Within hybrid DFT (HSE06), the sodium cerium indium chloride NaCeIn2Cl6 (space group No. 12) is found to have a largest absolute integrated magnetization in any Ce atomic sphere of 0.98 μB.
Na2HoWO4(PO4) (space group Ibca) was studied in DFT (r2SCAN), where its average volume per atom equals 14 Å³/atom.
Within DFT (r2SCAN), SrMg4 intermetallic (space group No. 87) is found to have a calculated VBM–CBM gap of 0.0 eV.
Within r2SCAN+rVV10, the rubidium potassium uranium sulfide Rb3K2US6 (space group No. 12) is found to have a μ_U of -0.19 μB.
Ni3Au2Sn2 intermetallic (space group No. 166) was studied in DFT (r2SCAN), where its formation energy from the elements equals -0.1 eV per atom.
Within DFT (r2SCAN), MnFe3Al4 intermetallic (space group No. 123) is found to have an rms atomic displacement of manganese per Cartesian direction at 0 K of 0.040 angstrom, an rms atomic displacement of iron per Cartesian direction at 0 K of 0.042 angstrom and an rms atomic displacement of aluminum per Cartesian direction at 0 K of 0.048 angstrom.
Within r2SCAN+rVV10, In4NO7Sr2 (space group No. 1) (well-separated dopants) is found to have a net μ_spin per cell of 2 μB and a maximum atom-resolved spin moment of 0.569 μB.
Ti2Cd intermetallic (space group No. 139) was studied in mBEEF (remark: doubtful: it includes the strain energy of another functional's geometry), where its formation energy from the elements equals -0.1 eV per atom.